Computed values

1. K₂Cu(SO₄)Cl₂ in Pnma: r²SCAN+U mean net atomic charge of K from Bader analysis 0.89 e, mean net atomic charge of Cu from Bader analysis 1.11 e, mean net atomic charge of S from Bader analysis 4.05 e, mean net atomic charge of Cl from Bader analysis -0.67 e, mean net atomic charge of O from Bader analysis -1.40 e
2. ScPd₂Si in Cmcm: r²SCAN principal EFG component V_zz at the Sc site -1.29 ×10²¹ V/m², quadrupole asymmetry parameter for scandium 0.40, size of the Sc NMR quadrupolar coupling C_Q 6.84 MHz, highest-frequency Sc NQR line 1.44 MHz, principal EFG component V_zz at the Pd site 5.99 ×10²¹ V/m², quadrupole asymmetry parameter for palladium 0.40
3. Cu₃Au(111) on top of tetragonal zirconia-type ZrO₂(001): r²SCAN+rVV10 (remark: this method failed a lab check: a work of adhesion's change between two substrates) separation work 0.700 J/m^2, W_ad (capped at 2γ_metal) 0.704 J/m^2, equilibrium wetting angle θ_eq 125 deg
4. CrCu₄Sn in F-43m: r²SCAN Cr 3d partial density of states at the Fermi level per eV per Cr atom 0.43, Cu 3d partial density of states at the Fermi level per eV per Cu atom 0.067, Sn 5s partial density of states at the Fermi level per eV per Sn atom 0.084, Sn 5p partial density of states at the Fermi level per eV per Sn atom 0.34